DFT results

| formula | space group | functional | remark | result |
|---|---|---|---|---|
| Al2Sc3N5 | R-3m, No. 166 | r2SCAN | - | volume of the conventional unit cell (hexagonal axes) 303.8 Å³; number of formula units Z 3 |
| TaInCaO5 | C2/c, No. 15 | r2SCAN | - | unit cell volume (Z = 4) 481.6 Å³ |
| PdSr3Ba2 | Cmcm, No. 63 | PBEsol | - | unit cell volume 1070 Å³; number of atoms in the cell 24; volume per atom 44.57 Å³ |
| GaIn3P2Sb2 | C2, No. 5 | HSE06 | - | cell volume V 455.0 Å³; number of formula units Z 2 |
| Si3GeC2 | C2, No. 5 | GFN1-xTB (tight binding) | doubtful: it relaxed to a cell whose proportions differ from the given one's by over 8% | unit cell volume 177.8 Å³; number of formula units Z 2; volume per atom 14.81 Å³ |
| Zr3Se2 | Fmmm, No. 69 | r2SCAN | - | unit cell volume (20 atoms) 447.6 Å³ |
| ordered PtNiGe0.5Si1.5 | Pm, No. 6 | PBE | - | cell volume (8 atoms) 113.6 Å³ |
| CeMoO4Cl | Pc | AM05 | - | cell volume (28 atoms) 425.9 Å³; volume per atom 15.21 Å³ |
| Cr2Mo2C3 | C2/m, No. 12 | r2SCAN | - | unit cell volume 148.2 Å³; number of formula units Z 2 |
| Sc4AsP2 | I-42d, No. 122 | r2SCAN | - | cell volume V (28 atoms) 513.5 Å³ |
| rock-salt TiN | Fm-3m | r2SCAN | - | unit cell volume 76.24 Å³; number of atoms in the cell 8 |
| Hg3ZnMg2O6 | C2/m, No. 12 | PBEsol | - | cell volume V 319.1 Å³; number of atoms in the cell 24 |
| SnSi5C2Ge4 | Pm | PBEsol | - | cell volume V 211.2 Å³; number of formula units Z 1 |
| MoHfS4 | R3m, No. 160 | HSE06+D3(BJ) | - | cell volume (hexagonal axes, Z = 3) 334.0 Å³ |
| BiNaTe2 | R-3m, No. 166 | PET-MAD-S 1.6 (machine-learned potential) | - | unit cell volume (hexagonal axes, Z = 3) 397.2 Å³ |
| HfNBr (hafnium nitride bromide) | P4/nmm, No. 129 | r2SCAN+D4 | - | cell volume V 116.0 Å³; number of atoms in the cell 6 |
| AlCu | P4/mmm | r2SCAN | - | unit cell volume (Z = 1) 25.99 Å³; volume per atom 12.99 Å³ |
| Sc4Gd | I4/mmm, No. 139 | r2SCAN | - | conventional cell volume 264.9 Å³; number of atoms in the cell 10 |
| Al2Ga2InP5 | C2221, No. 20 | PBEsol | doubtful: it relaxed to a cell whose proportions differ from the given one's by over 8% | unit cell volume 847.8 Å³; number of formula units Z 4 |
| K6NbSbSe8 | R3 | PET-OMat-S (machine-learned potential) | - | cell volume (hexagonal axes, Z = 3) 1631 Å³ |
| ordered Hf0.5Zr0.5O2 | P21/m, No. 11 | PBEsol | - | cell volume (12 atoms) 137.9 Å³ |
| GaAl3Rh4Y2 | Amm2, No. 38 | PBEsol | - | cell volume 348.8 Å³; number of formula units Z 2 |
| InLiK2As2 | Cmce, No. 64 | r2SCAN | - | volume of the conventional unit cell (Z = 8) 1287 Å³ |
| CoIrMo2 | I4/mmm, No. 139 | HSE06 | - | cell volume (Z = 2) 108.5 Å³ |